Computed values

CsRb2Ir3S6 (Cm); r2SCAN; unit cell volume: 520.7 Å³; number of atoms in the cell: 24; volume per atom: 21.70 Å³